Q: What does rigid-ion Morse (force field) give for TiGe2O6 (C2)?
A: The unit-cell volume is 317.2 Å³ and the number of atoms in the cell is 18.

Q: What does r2SCANh give for NaBaZnInO4 (I-4)?
A: The unit-cell volume is 246.2 Å³ and the number of formula units Z is 2.

Q: What does DFT-r2SCAN give for Ga4NPAs2 (P-4m2)?
A: The unit-cell volume (Z = 1) is 150.8 Å³ and the volume per atom is 18.84 Å³.

Q: What does DFT-HSE06 give for ZnCdCu4O6 (Pmm2)?
A: The unit-cell volume (12 atoms) is 132.9 Å³.

Task: estimate the PET-OMAD-S (machine-learned potential) result for CsCl-type barium monotelluride.
Answer: unit-cell volume 72.85 Å³ and number of atoms in the cell 2

Task: estimate the PET-OMAD-S (machine-learned potential) result for Ba2MgH6 (P-3m1).
Answer: unit-cell volume (9 atoms) 122.0 Å³

Task: estimate the DFT-r2SCAN result for ScNiCu2 (R-3m).
Answer: unit-cell volume (hexagonal axes, Z = 9) 492.5 Å³

Task: estimate the DFT-PBEsol result for CdHg2S3 (Cmc21).
Answer: unit-cell volume (24 atoms) 603.3 Å³

Q: What does vdW-DF-C09 give for InCl3 (C2/m)?
A: The unit-cell volume (16 atoms) is 410.8 Å³.

Task: estimate the r2SCAN+rVV10 result for barium triselenide (BaSe3) (P-421m).
Answer: unit-cell volume 225.4 Å³ and number of formula units Z 2

Q: What does PBE+D3(BJ) give for Bi4Sb2Te9 (C2/m)?
A: The unit-cell volume (Z = 2) is 988.7 Å³.

Task: estimate the SCAN result for RbNaSe (F-43m).
Answer: unit-cell volume (12 atoms) 427.7 Å³ and volume per atom 35.64 Å³

Q: What does DFT-HSE06 give for Au2InSn (R3m)?
A: The unit-cell volume (hexagonal axes, Z = 3) is 278.4 Å³.

Task: estimate the DFT-r2SCAN result for Ag5Cr2F12 (C2/m).
Answer: unit-cell volume 543.4 Å³, number of formula units Z 2 and volume per atom 14.30 Å³

Q: What does DFT-r2SCAN give for ThP2 (Pnma)?
A: The unit-cell volume (Z = 4) is 264.6 Å³ and the volume per atom is 22.05 Å³.

Task: estimate the DFT-PBEsol result for Ge3C (P-4m2).
Answer: unit-cell volume (4 atoms) 67.36 Å³ and volume per atom 16.84 Å³

Task: estimate the DFT (LDA) result for VAg3 (I4/mmm) (remark: not the ground state).
Answer: unit-cell volume (Z = 2) 124.7 Å³ and volume per atom 15.58 Å³

Q: What does Stillinger-Weber (force field) give for zinc monoselenide (ZnSe) (R3m)?
A: The unit-cell volume (hexagonal axes, Z = 9) is 409.9 Å³.

Q: What does DFT (LDA) give for Cs3LaSc2S6 (Cm)?
A: The unit-cell volume is 629.9 Å³ and the number of atoms in the cell is 24.

Task: estimate the MACE-MPA-0 (machine-learned potential) result for CsK2OCl (P4/mbm).
Answer: unit-cell volume (10 atoms) 307.0 Å³

Q: What does r2SCAN+rVV10 give for InSi2HS (P3m1)?
A: The unit-cell volume (Z = 1) is 104.1 Å³.

Task: estimate the MACE-MPA-0 (machine-learned potential) result for Co3Si (Pm-3m).
Answer: unit-cell volume (Z = 1) 41.99 Å³

Q: What does DFT-r2SCAN give for Lu4Te3S2O2 (C2)?
A: The unit-cell volume (Z = 2) is 537.8 Å³.

Q: What does DFT-r2SCAN give for ZnRuTeO6 (P42nm)?
A: The unit-cell volume is 196.6 Å³ and the number of atoms in the cell is 18.

Q: What does r2SCAN+U give for Li2Mg2MnFe(PO4)4 (P1)?
A: The unit-cell volume is 279.5 Å³ and the number of formula units Z is 1.

Q: What does PBEsol+D3(BJ) give for InGaSb2 (P3m1)?
A: The unit-cell volume is 124.0 Å³ and the number of formula units Z is 1.

Q: What does DFT-r2SCAN give for Ni2AuCu3 (P4/mmm)?
A: The unit-cell volume is 72.46 Å³ and the number of formula units Z is 1.

Task: estimate the r2SCAN+D3(BJ)-ATM result for KLiTl2O2 (Cm).
Answer: unit-cell volume 251.2 Å³, number of atoms in the cell 12 and volume per atom 20.93 Å³

Task: estimate the DFT-r2SCAN result for K3Li2AlGe2S8 (P1).
Answer: unit-cell volume (Z = 1) 424.2 Å³ and volume per atom 26.51 Å³

Q: What does DFT-r2SCAN give for B2 PdAl (Pm-3m)?
A: The unit-cell volume (2 atoms) is 28.42 Å³.

Q: What does DFT-r2SCAN give for half-Heusler LuPdBi (F-43m)?
A: The unit-cell volume is 288.2 Å³, the number of formula units Z is 4 and the volume per atom is 24.02 Å³.

Q: What does DFT-PBEsol give for TiZrN2 (P-6m2)?
A: The unit-cell volume is 42.28 Å³ and the number of formula units Z is 1.